First-principles data

Within PBEsol, monoclinic NiTa$_{2}$O$_{6}$ (nickel tantalate) (C2/m) is found to have a Ta-site bond length averaged over the 4 nearest neighbours of 1.901 Å.